Calculated properties

- MgZrCu3 (Cmcm, No. 63): r2SCAN reflectance (450 nm) 64 %, reflectance (550 nm) 63 %, reflectance (633 nm) 68 %, reflectance (650 nm) 69 %
- Zr5Hg3 (P4/mmm, No. 123): r2SCAN reflectance (450 nm) 51 %, reflectance (550 nm) 53 %, reflectance (633 nm) 53 %, reflectance (650 nm) 53 %
- CaIn4 (C2/m): r2SCAN reflectance (450 nm) 70 %, reflectance (550 nm) 68 %, reflectance (633 nm) 67 %, reflectance (650 nm) 67 %
- TiRh6In5 (Cmmm): r2SCAN reflectance (450 nm) 55 %, reflectance (550 nm) 54 %, reflectance (633 nm) 52 %, reflectance (650 nm) 52 %
- Ca3AuSn3Bi2 (P-62m, No. 189): r2SCAN+rVV10 reflectance (450 nm) 59 %, reflectance (550 nm) 53 %, reflectance (633 nm) 47 %, reflectance (650 nm) 47 %
- Pd3Pt4Al2 (C2/m): r2SCAN reflectance (450 nm) 59 %, reflectance (550 nm) 65 %, reflectance (633 nm) 65 %, reflectance (650 nm) 65 %
- Y6Ge2PS3 (C2/m, No. 12): r2SCAN reflectance (450 nm) 31 %, reflectance (550 nm) 32 %, reflectance (633 nm) 35 %, reflectance (650 nm) 35 %
- Y2MgIn3 (Fmmm): r2SCAN reflectance (450 nm) 52 %, reflectance (550 nm) 56 %, reflectance (633 nm) 53 %, reflectance (650 nm) 53 %
- SrPd5Au7 (Imm2, No. 44): r2SCAN reflectance (450 nm) 48 %, reflectance (550 nm) 52 %, reflectance (633 nm) 56 %, reflectance (650 nm) 57 %
- LaC (C2/m, No. 12): r2SCAN+rVV10 reflectance (450 nm) 28 %, reflectance (550 nm) 43 %, reflectance (633 nm) 52 %, reflectance (650 nm) 52 %
- Sc3In3ZrSe8 (R-3m, No. 166): r2SCAN+rVV10 reflectance (450 nm) 41 %, reflectance (550 nm) 39 %, reflectance (633 nm) 36 %, reflectance (650 nm) 36 %
- Ba2PtZn3 (Fmmm, No. 69): r2SCAN reflectance (450 nm) 41 %, reflectance (550 nm) 59 %, reflectance (633 nm) 63 %, reflectance (650 nm) 64 %
- HfRh4Al3 (R-3m, No. 166): r2SCAN reflectance (450 nm) 39 %, reflectance (550 nm) 46 %, reflectance (633 nm) 46 %, reflectance (650 nm) 46 %
- Sc2Ir2Ga3 (C2/m, No. 12): r2SCAN reflectance (450 nm) 45 %, reflectance (550 nm) 44 %, reflectance (633 nm) 49 %, reflectance (650 nm) 50 %
- AuSn3P2 (I4/mmm, No. 139): r2SCAN reflectance (450 nm) 74 %, reflectance (550 nm) 69 %, reflectance (633 nm) 73 %, reflectance (650 nm) 73 %
- Sn6SeS5 (C2/m, No. 12): r2SCAN+rVV10 reflectance (450 nm) 61 %, reflectance (550 nm) 57 %, reflectance (633 nm) 55 %, reflectance (650 nm) 54 %
- Hf2IrPt5 (Pbam): r2SCAN reflectance (450 nm) 55 %, reflectance (550 nm) 49 %, reflectance (633 nm) 54 %, reflectance (650 nm) 55 %
- Pd2AgSb (Fm-3m): r2SCAN reflectance (450 nm) 44 %, reflectance (550 nm) 44 %, reflectance (633 nm) 33 %, reflectance (650 nm) 38 %
- ScZrPd6 (P4/mmm): r2SCAN reflectance (450 nm) 68 %, reflectance (550 nm) 63 %, reflectance (633 nm) 59 %, reflectance (650 nm) 58 %
- Zr2AsPS2 (Imm2, No. 44): r2SCAN reflectance (450 nm) 43 %, reflectance (550 nm) 44 %, reflectance (633 nm) 40 %, reflectance (650 nm) 39 %
- Ni2IrSb (P4/mmm, No. 123): r2SCAN reflectance (450 nm) 57 %, reflectance (550 nm) 63 %, reflectance (633 nm) 62 %, reflectance (650 nm) 62 %
- Sc2HfPt3 (Immm, No. 71): r2SCAN reflectance (450 nm) 46 %, reflectance (550 nm) 52 %, reflectance (633 nm) 55 %, reflectance (650 nm) 56 %
- ZrNi2Pt (Cmcm, No. 63): r2SCAN reflectance (450 nm) 59 %, reflectance (550 nm) 60 %, reflectance (633 nm) 60 %, reflectance (650 nm) 60 %
- Sr2MnO3Cl (P4/nmm, No. 129): r2SCAN+U reflectance (450 nm) 9 %, reflectance (550 nm) 10 %, reflectance (633 nm) 11 %, reflectance (650 nm) 10 %
- AgMgIn4Se8 (R3m, No. 160): r2SCAN+rVV10 reflectance (450 nm) 25 %, reflectance (550 nm) 23 %, reflectance (633 nm) 22 %, reflectance (650 nm) 22 %
- LaMgCu (P-62m, No. 189): r2SCAN reflectance (450 nm) 55 %, reflectance (550 nm) 63 %, reflectance (633 nm) 64 %, reflectance (650 nm) 66 %
- MgZrPtZn (F-43m): r2SCAN reflectance (450 nm) 43 %, reflectance (550 nm) 51 %, reflectance (633 nm) 49 %, reflectance (650 nm) 50 %
- SrMgAgSi2 (I-4m2, No. 119): r2SCAN reflectance (450 nm) 43 %, reflectance (550 nm) 42 %, reflectance (633 nm) 40 %, reflectance (650 nm) 40 %
- SrCaCuAl (R3m, No. 160): r2SCAN+rVV10 reflectance (450 nm) 59 %, reflectance (550 nm) 64 %, reflectance (633 nm) 71 %, reflectance (650 nm) 70 %
- NiTeSe2 (R-3m, No. 166): r2SCAN reflectance (450 nm) 50 %, reflectance (550 nm) 58 %, reflectance (633 nm) 59 %, reflectance (650 nm) 59 %
- ScIn2Al (P4/mmm, No. 123): r2SCAN reflectance (450 nm) 63 %, reflectance (550 nm) 71 %, reflectance (633 nm) 69 %, reflectance (650 nm) 68 %
- CaIn2Sb (P4/mmm): r2SCAN+rVV10 reflectance (450 nm) 67 %, reflectance (550 nm) 72 %, reflectance (633 nm) 75 %, reflectance (650 nm) 74 %